DFT results

HSE06 gives CaLa2Ta2N6 (I4/mmm) a calculated least direct gap of 1.00 eV.

r2SCAN gives Ni8Pt2Si (#12) a volume of 11.5 Å³ per atom.

r2SCAN predicts that Pt7Al2Sn (I4/mmm) has a resistivity times mean free path along worst axis of 25.5 ×10⁻¹⁶ Ω m².

r2SCAN gives LaEuIr2B2N2 (P4mm) a states at the Fermi level of 0.59 per eV per atom.

r2SCAN gives GdHS (#194) an energy above hull of 0.0 meV/atom, a cohesive energy of 4.85 eV/atom and a density of 6.72 g/cm³.

r²SCAN+rVV10 predicts that amorphous La69Hf26Zr5 oxide (remark: a learned potential made the glass) has a density of 6.96 g/cm³.

r2SCAN predicts that Rb2SCl4I2 (I4/mmm) (remark: without LO-TO splitting) has a highest zone-center phonon of 276 cm⁻¹.

r²SCAN-L predicts that In3Ga3P4As2 (#156) has a hole mass (harmonic mean over directions) of 0.179 m_e.

r²SCAN+U gives Bi12MnO20 (#5) (remark: without LO-TO splitting) a highest zone-center phonon of 695 cm⁻¹.

r²SCAN+rVV10 predicts that RbKUS4 (#63) has a formation energy of -1.47 eV per atom.

PBEsol predicts that InAsO4 (Cmmm) has a lowest optical phonon at the zone centre (negative if imaginary) of 57.26 cm⁻¹.

r2SCAN gives Ca2Zn3Ga4Si (#115) a mean Bader basin volume (Ca) of 14.3 Å³, a mean Bader basin volume (Zn) of 18.2 Å³, a mean Bader basin volume (Ga) of 20.3 Å³ and a mean Bader basin volume (Si) of 21.5 Å³.